Calculated properties

CoRuSi (space group No. 129), biaxial ε∥ = +3%, (001) plane
functional: DFT-PBEsol
net magnetic moment μ: 0.32 μB/atom

Ni8FeCr (space group No. 83), 1/1 superlattice
functional: MS0
remark: doubtful: it includes the strain energy of another functional's geometry
enthalpy of formation: 0.02 eV/atom